Simulation summary

DFT-r2SCAN gives orthorhombic ordered ScSi0.5Ge0.5 in Amm2 (+1.12% shear, axes [010] and [001]) a mean distance to the closest neighbouring atom of 2.639 angstrom, a minimum distance from Ge to its nearest neighbors of 2.514 angstrom and a maximum distance from Ge to its first-shell neighbors of 2.999 angstrom.

DFT-PBEsol gives the (11-20) facet of trigonal HgLiRbF6 in P312 (thickness t = 5.4 Å) a mean distance to the closest neighbouring atom of 1.994 angstrom, a z_max − z_min of the slab's atomic positions of 4.914 angstrom and a minimum atomic pair distance r_min of 1.794 angstrom.

DFT-r2SCAN gives monoclinic In2ScLaN4 in C2/m (using the YScIn2N4 cell parameters) a mean distance to the closest neighbouring atom of 2.265 angstrom and an average La-site bond length (6 nearest neighbors) of 2.436 angstrom.

DFT-r2SCAN gives La2Ag4ZnIn3 in Amm2 (+6.75% shear strain between [100] and [010]) a mean distance to the closest neighbouring atom of 2.770 angstrom, a minimum distance from La to its nearest neighbors of 3.368 angstrom and a maximum distance from La to its first-shell neighbors of 4.241 angstrom.

DFT-r2SCAN gives ceria (CeO2) in Fm-3m (+4.5% shear strain between [001] and [110]) a mean distance to the closest neighbouring atom of 2.310 angstrom, a minimum distance from Ce to its nearest neighbors of 2.310 angstrom and a maximum distance from Ce to its first-shell neighbors of 2.401 angstrom.

DFT-r2SCAN predicts that the (001) surface of Mg5Pt6Al in Immm (18.7 Å film) has a mean distance to the closest neighbouring atom of 2.656 angstrom, a z_max − z_min of the slab's atomic positions of 17.34 angstrom and a minimum atomic pair distance r_min of 2.526 angstrom.

DFT-PBEsol gives hexagonal Cu6ScLaCa in P6/mmm (using the CaLaGdCu6 cell parameters) a mean distance to the closest neighbouring atom of 2.612 angstrom and an average Sc-site bond length (12 nearest neighbors) of 3.013 angstrom.

DFT-r2SCAN gives the (010) facet of monoclinic SnGaAu3 in P21/m (thickness t = 8.4 Å) a mean distance to the closest neighbouring atom of 2.620 angstrom, a z_max − z_min of the slab's atomic positions of 7.066 angstrom and a minimum atomic pair distance r_min of 2.550 angstrom.

HSE06+D3 gives cubic C4H12Br4FeAs in F-43m (+1.5% shear, axes [001] and [110]) a mean distance to the closest neighbouring atom of 1.411 angstrom, a minimum distance from Br to its nearest neighbors of 2.343 angstrom and a maximum distance from Br to its first-shell neighbors of 2.346 angstrom.

rVV10 gives trigonal ordered TiS0.25Te1.75 in P3m1 (using the Mo4STe7 cell parameters) a mean distance to the closest neighbouring atom of 2.725 angstrom and an average Ti-site bond length (6 nearest neighbors) of 2.742 angstrom.

DFT-r2SCAN predicts that orthorhombic ordered TiTa0.5Nb1.5 in Cmmm (using the Ti2TaMo3 cell parameters) has a mean distance to the closest neighbouring atom of 2.723 angstrom and an average Nb-site bond length (8 nearest neighbors) of 2.752 angstrom.

DFT-r2SCAN gives the (110) surface of Ge5Te6 in C2/m (5.8 Å film) a mean distance to the closest neighbouring atom of 2.725 angstrom, a z_max − z_min of the slab's atomic positions of 4.847 angstrom and a minimum atomic pair distance r_min of 2.681 angstrom.